DFT results

Ca₂InAlSe₅ (Cmc2₁)
functional: r2SCAN+rVV10
electron effective mass m*: 0.66 mₑ

TlZnRhF6 (Imma)
functional: r²SCAN
electron effective mass m*: 2.90 mₑ

LiBaGaN₂ (C2/m)
functional: r²SCAN
electron effective mass m*: 0.27 mₑ

C₂H₄O₂ (Pna2₁)
functional: r2SCAN+rVV10
electron effective mass m*: 9.90 mₑ